{"compound": "orthorhombic CoRh", "space_group": "Pnma, No. 62", "method": "DFT-r2SCAN", "atomic volume [Å³ per atom]": 13}
{"compound": "monoclinic K₂CdBrCl₃", "space_group": "Cm, No. 8", "method": "DFT-PBEsol", "polycrystalline shear wave velocity [km s⁻¹]": 1.709, "Debye temperature derived from elastic moduli [K]": 185.9}